{"formula": "MoSSe", "sg": "P63mc", "xc": "PET-OMat-S+D3(BJ) (machine-learned potential)", "cell volume [Å³]": 111.0, "number of formula units Z": 2}
{"formula": "SrCaCdAsSb", "sg": "Cmc21", "xc": "DFT-HSE06", "cell volume (20 atoms) [Å³]": 593.4}
{"formula": "ZrTi6Sn3Si", "sg": "R3m", "xc": "DFT-r2SCAN", "cell volume (hexagonal axes, 33 atoms) [Å³]": 608.1, "volume per atom [Å³]": 18.43}
{"formula": "FeCoNi2", "sg": "P4/mmm", "xc": "DFT-HSE06", "cell volume (4 atoms) [Å³]": 45.23}
{"formula": "NbTi2C2N", "sg": "P3m1", "xc": "MACE-MPA-0 (machine-learned potential)", "cell volume [Å³]": 62.34, "number of formula units Z": 1}
{"formula": "Cs8Ga11", "sg": "R-3c", "xc": "DFT-r2SCAN", "cell volume (hexagonal axes) [Å³]": 4420, "number of atoms in the cell": 114, "volume per atom [Å³]": 38.77}
{"formula": "Ir3Zn", "sg": "Pmmm", "xc": "r²SCAN+SOC", "cell volume [Å³]": 56.18, "number of formula units Z": 1}
{"formula": "Ga5P2As3", "sg": "R3m", "xc": "GFN1-xTB (tight binding)", "cell volume (hexagonal axes) [Å³]": 700.1, "number of formula units Z": 3}
{"formula": "beta-Sn3N4", "xc": "PBE+D3(BJ)", "cell volume [Å³]": 237.3, "number of atoms in the cell": 14}
{"formula": "Al7C3N3", "sg": "P63mc", "xc": "DFT-r2SCAN", "cell volume (Z = 2) [Å³]": 286.8, "volume per atom [Å³]": 11.03}
{"formula": "violarite (FeNi2S4)", "sg": "Fd-3m", "xc": "optB86b-vdW", "cell volume (56 atoms) [Å³]": 814.8}
{"formula": "TiPtS2Se2", "sg": "Cm", "xc": "rev-vdW-DF2", "cell volume (12 atoms) [Å³]": 242.2}